Computed values

According to r²SCAN, from the Fermi surface, orthorhombic ScNi (#63) has a mean intraband plasma frequency of 4.74 eV.

According to r²SCAN, from the Fermi surface, CaTaN2 (P63/mmc) has a mean intraband plasma frequency of 5.15 eV.

At the r²SCAN, from the Fermi surface level, Hf6FeBi2 (P-62m) shows a mean intraband plasma frequency of 2.88 eV.

According to r²SCAN, from the Fermi surface, tetragonal Cs₂Rh₂Cd₄Br (#123) has a mean intraband plasma frequency of 3.00 eV.

At the r²SCAN, from the Fermi surface level, orthorhombic LiRuPdGe (#62) shows a mean intraband plasma frequency of 4.59 eV.

According to r²SCAN, from the Fermi surface, LiMnSe2 (P4/mmm) has a mean intraband plasma frequency of 4.01 eV.

According to r²SCAN+rVV10, from the Fermi surface, hexagonal Li₅Ir₂PdPt₂ (#187) has a mean intraband plasma frequency of 6.71 eV.

According to r²SCAN, from the Fermi surface, orthorhombic Y₃Ir₂Ge₃ (#63) has a mean intraband plasma frequency of 3.00 eV.

According to r²SCAN, from the Fermi surface, Ni4As3Te2 (R3m) has a mean intraband plasma frequency of 4.30 eV.

At the r²SCAN, from the Fermi surface level, orthorhombic ZrIrSi (#62) shows a mean intraband plasma frequency of 2.90 eV.

According to r²SCAN+rVV10, from the Fermi surface, BaGa2H2 (P-3m1) has a mean intraband plasma frequency of 1.29 eV.

According to PBE, from the Fermi surface, rhombohedral Ba₄Pt₅Si₃ (#146) has a mean intraband plasma frequency of 2.36 eV.

According to r²SCAN+rVV10, from the Fermi surface, monoclinic CsCu₂Ti₂Te₈ (#8) has a mean intraband plasma frequency of 2.44 eV.

At the r²SCAN, from the Fermi surface level, ThZrCo2Ge4 (Immm) shows a mean intraband plasma frequency of 2.71 eV.

At the r²SCAN, from the Fermi surface level, tetragonal Fe₂RuIr (#139) shows a mean intraband plasma frequency of 4.15 eV.

At the r²SCAN, from the Fermi surface level, cubic Pd₂InSb (#225) shows a mean intraband plasma frequency of 5.73 eV.

At the PBE, from the Fermi surface level, trigonal CaNb₂As₂P (#164) shows a mean intraband plasma frequency of 2.98 eV.

At the r²SCAN+rVV10, from the Fermi surface level, ScAg2Zn3 (P4/mmm) shows a mean intraband plasma frequency of 5.78 eV.

At the r²SCAN, from the Fermi surface level, zvyagintsevite (Pd₃Pb) shows a mean intraband plasma frequency of 1.82 eV.

According to r²SCAN, from the Fermi surface, hexagonal Zr₃AsSe₃ (#176) has a mean intraband plasma frequency of 1.80 eV.

According to r²SCAN+rVV10, from the Fermi surface, rhombohedral La₂ThB₆C₃ (#166) has a mean intraband plasma frequency of 4.00 eV.

According to r²SCAN, from the Fermi surface, Ni3AgN (Pm-3m) has a mean intraband plasma frequency of 3.62 eV.

According to r²SCAN, from the Fermi surface, rhombohedral YTh₂Pd₂ (#148) has a mean intraband plasma frequency of 2.16 eV.

At the r²SCAN, from the Fermi surface level, orthorhombic ScPtSi (#62) shows a mean intraband plasma frequency of 3.87 eV.

According to r²SCAN+rVV10, from the Fermi surface, tetragonal K₂NiH₅ (#123) has a mean intraband plasma frequency of 2.79 eV.

At the r²SCAN, from the Fermi surface level, hexagonal BiTaS₂ (#194) shows a mean intraband plasma frequency of 5.19 eV.

At the r²SCAN, from the Fermi surface level, tetragonal Zr₃Fe₈Sn (#115) shows a mean intraband plasma frequency of 2.09 eV.

At the r²SCAN, from the Fermi surface level, trigonal LaW₃O₉ (#164) shows a mean intraband plasma frequency of 4.40 eV.